Calculated properties

| Crystal | Space group | Functional | Result |
|---|---|---|---|
| CsLi2Sb | Fm-3m | HSE | wavenumber of the lowest-lying optical phonon at the Brillouin zone centre (negative if imaginary) 67.46 cm^-1 |
| Zn2MoO4(TeO3) | P21 | r²SCAN | C46 3.6 GPa |